DFT results

compound	system	theory	thermoelectric power from the band structure alone for 10¹⁹ holes/cm³ at 600 K [μV K⁻¹]	conductivity effective mass m*_c for 10¹⁹ cm⁻³ p-type doping at 600 K [m_0]	complexity factor at 600 K under 10¹⁹ cm⁻³ hole doping	peak thermoelectric power factor (PF) for holes at 600 K with a constant relaxation time of 10 fs [μW/(cm K²)]	(S²σ)_max for hole doping along the highest-PF axis (CRTA, τ = 10 fs, T = 600 K) [μW/(cm K²)]	best-to-worst-axis S²σ ratio at 600 K, at the hole concentration that maximizes the best-axis S²σ
1T-SnSe2	temperature: 600, bands: hse06, doping: 19	Boltzmann transport at a constant relaxation time (r2SCAN's bands fitted to HSE06's, with spin-orbit coupling)	469	0.74	4.2	36.0	56.7	2.3